First-principles data

crystal & symmetry & system & method & remark & result & observed \\
\hline
hexagonal AgCaP & P6̄2m, #189 & - & DFT-LDA & - & formation energy -0.86 eV/atom & - \\
monoclinic Bi₃C₃Nb₂Sc₄ & C2/c, #15 & - & DFT (r2SCAN) & - & formation energy -0.64 eV/atom & - \\
amorphous hafnium yttrium aluminum oxide (Hf₀.₆Y₀.₂₇Al₀.₁₃O₁.₈) & - & - & r2SCAN+rVV10 & a learned potential made the glass & mass density (ρ) 7.584 g/cm³; Young's modulus 139.613 GPa; average number of nearest neighbors per cation 6.067; mean bond length ⟨d⟩ 2.129 angstrom; formation energy -3.718 eV/atom & - \\
orthorhombic Br₅GeK₂Li & Cmc2₁, #36 & - & r2SCAN+rVV10 & - & electron effective mass 0.68 mₑ & - \\
CoAgZn2 & P4/mmm & - & DFT (r2SCAN) & - & volume-normalized absorption cross section of a small nanosphere in water (400–700 nm) 19 μm²/μm³; volume-normalized absorption cross section of a small nanosphere in water (700–1350 nm) 4.3 μm²/μm³ & - \\
V12GaSi3 & Pmmm & - & DFT (r2SCAN) & - & Js 0.22 T; degree of spin polarisation at the Fermi energy -40 % & - \\
cubic InSc₂Zn & Fm3̄m, #225 & - & DFT (r2SCAN) & - & volume-normalized absorption cross section of a small nanosphere in water (400–700 nm) 16 μm²/μm³; volume-normalized absorption cross section of a small nanosphere in water (700–1350 nm) 3.9 μm²/μm³ & - \\
FeB-type CuY & Pnma, #62 & - & DFT (r2SCAN) & - & shear modulus 25 GPa; Young's modulus 68 GPa & - \\
TiZr2S3Se3 & P3m1 & - & TASK & - & computed min. direct gap 0.768 eV & - \\
Ba2Al3Ge & Pmm2 & - & DFT (r2SCAN) & - & N(EF) 0.49 per eV per atom & - \\
film of HfSi₃ on a-ZrO₂ & - & - & r2SCAN with HSE06 band edges & a learned potential made the glass; doubtful & p-type barrier height 3.98 eV & - \\
In2Ga2AlP5 & Imm2 & - & r2SCAN+D3(BJ) & - & computed electronic band gap 1.85 eV & - \\
rhodochrosite (manganous carbonate) & R3̄c, #167 & - & PBE+U & - & B0 95 GPa & bulk modulus 107 GPa \\
cubic AlCu₂Zn & Fm3̄m, #225 & with the lattice vectors of Ir₂ZnAl & OFR2 & - & computed electronic band gap 0.00 eV & - \\
tetragonal Pd₂Sn₂Sr & I4/mmm, #139 & - & DFT (r2SCAN) & - & volume-normalized absorption cross section of a small nanosphere in water (400–700 nm) 30 μm²/μm³; volume-normalized absorption cross section of a small nanosphere in water (700–1350 nm) 7.4 μm²/μm³ & - \\
Ni3O(OH)4 & P-3m1 & - & r2SCAN+DMFT at 600 K with no U on the anions, paramagnetic, at long wavelengths & - & n(ω→0) from DMFT 1.77 & - \\
hexagonal F₈K₃Re & P6₃mc, #186 & - & DFT (r2SCAN) & - & Neel temperature 1.1 K; molecular-field ordering temperature 1.6 K; Curie-Weiss temperature θCW -2.1 K; magnon bandwidth 0.47 meV; max. magnon speed 0.24 km/s; magnon velocity (minimum) 0.18 km/s & - \\
monoclinic GaO₃Rb₃ & C2/m, #12 & T/K = 300 & DFT (r2SCAN) & - & lattice component of thermal conductivity (κl) 1.0 W/(m·K); isotopically pure lattice thermal conductivity 1.0 W/(m·K); lattice contribution to the thermal conductivity with 100 nm grains 0.91 W/(m·K); lattice thermal diffusivity 0.56 mm²/s; isochoric heat capacity per unit volume 1.82 MJ/(m³ K); heat-capacity-weighted relative anharmonic linewidth (% of phonon frequency) 6.0 & - \\
triclinic CrMoO₇V & P1̄, #2 & manganese on the chromium site, substitution level 1/4 & hybrid DFT (HSE06) & - & unit cell dimension a 5.508 angstrom; b-axis length 6.705 angstrom; unit cell dimension c 7.827 angstrom; doped-site bond distance d_avg, averaged over the 6 nearest neighbours 1.998 angstrom; ΔV/V (per-atom volumes) 0.932 % & - \\
CrRu5 & P-62m & - & DFT (r2SCAN) & - & unit cell dimension a 4.657 angstrom; unit cell dimension c 4.225 angstrom; calculated density 11.66 g/cm³; ⟨dNN⟩ 2.614 angstrom; Ru–neighbour distance averaged over the 12 closest atoms 2.656 angstrom & - \\
monoclinic Cl₆CrIn₂Zn & Cm, #8 & - & r2SCAN+U+rVV10 & - & atomic volume 26.2 A^3/atom & - \\
orthorhombic Br₅Cs₂KPu & Cmc2₁, #36 & - & r2SCAN+U & - & number of electrons in occupied 5p states per Cs atom 6.0; normalized first moment of the occupied Cs 5p projected density of states about the VBM -10.44 eV; number of electrons in occupied 3p states per K atom 5.9; normalized first moment of the occupied K 3p projected density of states about the VBM -15.74 eV; number of electrons in occupied 6d states per Pu atom 1.1; number of electrons in occupied 5f states per Pu atom 6.0 & - \\
cubic FeV₃ & Pm3̄n, #223 & - & RPA@r2SCAN & - & formation energy -0.14 eV/atom & - \\
Ru(0001) on SrSnO3(001) (orthorhombic perovskite structure) & - & - & r2SCAN+rVV10 & the interface didn't stay intact & interlayer distance at the interface 1.42 angstrom & - \\
tetragonal DyGe₂Ni₂ & I4/mmm, #139 & - & DFT (r2SCAN) & - & interband contribution to ε2 at 3 eV 9.6; interband contribution to ε2 at 5 eV 9.4 & - \\
rhombohedral magnesium orthotellurate & R3, #146 & T/K = 300 & DFT (r2SCAN) & - & phonon frequency below which 50% of the heat is carried 87 1/cm; phonon frequency below which 90% of the heat is carried 179 1/cm & - \\
VW & Cmmm & - & DFT (r2SCAN) & - & electronic DOS in a window of about ±0.2 eV centered on the Fermi energy 0.913 states/eV per atom; average vF 4.974 10⁵ m/s; direction-averaged ωp 7.162 eV; ρ0λ averaged over transport directions 5.945 10⁻¹⁶ Ω m² & - \\
Sr3Sn2O7 & I4/mmm & (100) surface, ending in Sr3Sn2O7 over Sr3Sn2O7, from the bulk band edges & hybrid DFT (HSE06) & - & VBM depth below vacuum 5.62 eV & - \\
monoclinic BiCd₂Cl₈Na & P2/m, #10 & - & r2SCAN+rVV10 & - & E_hull 22 meV per atom; E_coh 2.86 eV/atom; calculated density 3.97 g/cm³; formation energy with SOC -1.423 eV/atom & - \\
rhombohedral scandium carbodiimide & R3̄c, #167 & missing scandium atom, at the chemical potentials of the host's decomposition phases & r2SCAN with HSE06 band edges & - & E_form at the VBM (q = +3) 6.10 eV; E_form at the VBM (q = +2) 6.36 eV; E_form at the VBM (q = +1) 6.95 eV; E_form at the VBM (q = -1) 8.62 eV; E_form at the VBM (q = -2) 9.82 eV; E_form at the VBM (q = -3) 11.81 eV & - \\
trigonal Ca₂Se₃Sr & P3̄m1, #164 & T/K = 300 & r2SCAN+rVV10 & - & 3rd-order/2nd-order force ratio in percent for thermal displacements with classical statistics 19; 4ph percentage of the scattering rate of heat-carrying modes 12; tunnelling contribution as a percentage of thermal conductivity 1 & - \\
monoclinic H₇K₄O₁₈P₄Ru₂ & P2₁/c, #14 & - & DFT (r2SCAN) & - & number of electrons in occupied 3p states per K atom 6.0; normalized first moment of the occupied K 3p projected density of states about the VBM -13.35 eV; number of electrons in occupied 4d states per Ru atom 6.4; normalized first moment of the occupied Ru 4d projected density of states about the VBM -2.95 eV; number of electrons in occupied 1s states per H atom 0.4; normalized first moment of the occupied H 1s projected density of states about the VBM -9.36 eV & - \\